Computed values

When NiPtCu (Imm2, orthorhombic) is calculated with r2SCAN+SOC, the magnetic hardness parameter is 3.60, the bound on the energy product is 25 kJ/m³ and the spin magnetisation is 0.36 T.
We ran r2SCAN+rVV10 and r2SCAN on Ag2ScAlTe4 (I-4, tetragonal) and found that its largest shear thickness coupling k2 is 0.6 %, its largest clamped film e31f is 0.13 C/m² and its largest harvesting figure is 0.18 GPa.
When WMo2S6 (P3m1, trigonal) is calculated with r2SCAN+SOC (remark: The undoped crystal's own electrons and holes change the coefficient by 10 μV/K or more up to 10¹⁸ per cm³ at 900 K, and the second set's often at heavier doping and lower temperature too. Those values hang on the gap, and on giving electrons and holes the same relaxation time. r2SCAN usually makes a gap too narrow. HSE06 gives these bands a gap of 1.45 eV), the undoped conductivity over relaxation time (600 K) is 0.00026 ×10¹⁸ per Ω m s and the undoped conductivity over relaxation time (900 K) is 0.014 ×10¹⁸ per Ω m s.
When CuSi (Immm) is calculated with GAM, the lowest optical phonon at the zone centre (negative if imaginary) is 81.81 cm⁻¹.
We ran r2SCAN+SOC on electron carriers in normal spinel magnesium aluminum oxide and found that its Seebeck coefficient at 300 K (doping 1e+18 per cm³) is -374 μV/K, its Seebeck coefficient at 300 K (doping 1e+19 per cm³) is -186 μV/K and its Seebeck coefficient at 300 K (doping 1e+20 per cm³) is -55 μV/K.
We ran r2SCAN on Ca8LaPt6 (R-3, rhombohedral) and found that its interband ε2 (3 eV) is 12 and its interband ε2 (5 eV) is 5.6.
We ran r2SCAN with HSE06 band edges on bromine substituting for arsenic in zinc-blende gallium(III) arsenide (F-43m, cubic) (remark: further charges may be stable) and found that its transition level above valence band (+2/+1) is 1.23 eV and its transition level below conduction band (+2/+1) is 0.12 eV.
When Pd4CuAl3 (P4/mmm, tetragonal) is calculated with r2SCAN, the permittivity at 633 nm (ε1) is -11 and the permittivity at 633 nm (ε2) is 8.7.